Simulation summary

| compound | space group | method | result |
|---|---|---|---|
| Rh3Zn2Ga | #65 | r2SCAN | cell volume V 319.9 Å³; number of atoms in the cell 24 |
| PbCu2PtO4 | #107 | r2SCAN+U | volume of the conventional unit cell 283.2 Å³; number of formula units Z 2; volume per atom 17.70 Å³ |
| ordered Hg0.5Zn0.5Se0.75Te0.25 | #6 | PET-OMAD-S (machine-learned potential) | unit cell volume (8 atoms) 214.6 Å³ |
| Pd4CuSn | #12 | r2SCAN | cell volume 182.5 Å³; number of atoms in the cell 12 |
| TaNb3As2Sb2 | Pmm2 | r2SCAN | unit cell volume (8 atoms) 155.5 Å³; volume per atom 19.44 Å³ |
| Li2LaInO4 | #121 | HSE06 | unit cell volume (Z = 2) 200.5 Å³ |
| sillenite-type Bi12GeO20 | - | PBE | volume of the conventional unit cell 1104 Å³; number of formula units Z 2 |
| Hf2CN | #141 | r2SCAN | cell volume (16 atoms) 191.4 Å³; volume per atom 11.96 Å³ |
| TlInF4 | #51 | HSE06 | unit-cell volume 206.2 Å³; number of formula units Z 2; volume per atom 17.18 Å³ |
| tetragonal double perovskite Sr2CdWO6 | #87 | r2SCAN | volume of the unit cell (Z = 2) 272.7 Å³; volume per atom 13.64 Å³ |
| InGaZnO4 | R3m | LDA | unit cell volume (hexagonal axes) 238.8 Å³; number of atoms in the cell 21 |
| W2Si | #164 | r2SCAN | unit-cell volume 44.39 Å³; number of atoms in the cell 3 |